DFT results

AlAsIn3N3 (P3m1, trigonal), neutral As antisite on the In site (site 2 of 3), 32-atom cell, from the pure elements by r2SCAN -> formation energy 2.79 eV
H6SiC3ONF5 (Pnma, orthorhombic) by r2SCAN -> E_form -1.08 eV atom⁻¹
O16Sn7Ti (Immm, orthorhombic) by HSE06 -> calculated energy band gap 3.39 eV
CaSn2I6 (R-3m), 119Sn Mössbauer spectrum by r2SCAN+rVV10 -> isomer shift at Sn nuclei (CaSnO3 or SnO2 standard) 4.06 mm/s, electric quadrupole splitting at the tin nucleus -0.06 mm/s, principal component of the electric field gradient at the tin site 0.70 ×10²¹ V/m², asymmetry parameter η of the Sn EFG tensor 0.00